{"formula": "rhombohedral LiScSe2", "sg": "No. 166", "xc": "r²SCAN", "highest lattice vibrational frequency [cm-1]": 337, "frequency of the uppermost LO branch as q → 0 [cm-1]": 337, "average phonon frequency [cm-1]": 168, "θ_D (from mean phonon frequency) [K]": 323, "maximum phonon gap width Δω_max [cm-1]": 0, "E_ZPE [meV per atom]": 31.3}
{"formula": "Sc4TiN4", "sg": "I4/m", "xc": "r²SCAN", "highest lattice vibrational frequency [cm-1]": 613, "average phonon frequency [cm-1]": 361, "θ_D (from mean phonon frequency) [K]": 693, "maximum phonon gap width Δω_max [cm-1]": 11, "E_ZPE [meV per atom]": 67.2, "c_V(298 K) [J/(g K)]": 0.610}
{"formula": "Cr3B7O13I boracite", "xc": "r²SCAN+U", "highest lattice vibrational frequency [cm-1]": 1262, "average phonon frequency [cm-1]": 606, "θ_D (from mean phonon frequency) [K]": 1163, "maximum phonon gap width Δω_max [cm-1]": 6, "E_ZPE [meV per atom]": 112.8, "c_V(298 K) [J/(g K)]": 0.577}
{"formula": "Cu2In2Se3S", "sg": "C2", "xc": "r²SCAN", "remark": "may be too low, without LO-TO splitting", "highest lattice vibrational frequency [cm-1]": 302}
{"formula": "orthorhombic Ca5Al2Sb6", "sg": "No. 55", "xc": "r²SCAN+rVV10", "highest lattice vibrational frequency [cm-1]": 314, "average phonon frequency [cm-1]": 147, "θ_D (from mean phonon frequency) [K]": 282, "maximum phonon gap width Δω_max [cm-1]": 24, "E_ZPE [meV per atom]": 27.3, "c_V(298 K) [J/(g K)]": 0.313}
{"formula": "FeGeF6", "sg": "P-1", "xc": "r²SCAN+U", "highest lattice vibrational frequency [cm-1]": 688, "frequency of the uppermost LO branch as q → 0 [cm-1]": 687, "average phonon frequency [cm-1]": 312, "θ_D (from mean phonon frequency) [K]": 598, "maximum phonon gap width Δω_max [cm-1]": 0, "E_ZPE [meV per atom]": 58.0}
{"formula": "cubic rubidium fluosilicate", "sg": "No. 225", "xc": "r²SCAN", "highest lattice vibrational frequency [cm-1]": 791, "frequency of the uppermost LO branch as q → 0 [cm-1]": 791, "average phonon frequency [cm-1]": 306, "θ_D (from mean phonon frequency) [K]": 587, "maximum phonon gap width Δω_max [cm-1]": 143, "E_ZPE [meV per atom]": 56.9}
{"formula": "trigonal Ba3NiSn2O9", "sg": "No. 164", "xc": "r²SCAN+U", "remark": "may be too low, without LO-TO splitting", "highest lattice vibrational frequency [cm-1]": 730}
{"formula": "rhombohedral Bi2ZnCoO6", "sg": "No. 146", "xc": "r²SCAN+U", "remark": "may be too low, without LO-TO splitting", "highest lattice vibrational frequency [cm-1]": 608}
{"formula": "BiSbS3", "sg": "Pnma", "xc": "r²SCAN+rVV10", "highest lattice vibrational frequency [cm-1]": 314, "frequency of the uppermost LO branch as q → 0 [cm-1]": 314, "average phonon frequency [cm-1]": 157, "θ_D (from mean phonon frequency) [K]": 302, "maximum phonon gap width Δω_max [cm-1]": 0, "E_ZPE [meV per atom]": 29.2}
{"formula": "rhombohedral K4La3NpSe8", "sg": "No. 166", "xc": "r²SCAN+rVV10", "highest lattice vibrational frequency [cm-1]": 198, "frequency of the uppermost LO branch as q → 0 [cm-1]": 198, "average phonon frequency [cm-1]": 117, "θ_D (from mean phonon frequency) [K]": 224, "maximum phonon gap width Δω_max [cm-1]": 0, "E_ZPE [meV per atom]": 21.7}
{"formula": "trigonal RbKZn2Sb2", "sg": "No. 164", "xc": "r²SCAN+rVV10", "highest lattice vibrational frequency [cm-1]": 226, "frequency of the uppermost LO branch as q → 0 [cm-1]": 226, "average phonon frequency [cm-1]": 110, "θ_D (from mean phonon frequency) [K]": 212, "maximum phonon gap width Δω_max [cm-1]": 23, "E_ZPE [meV per atom]": 20.5}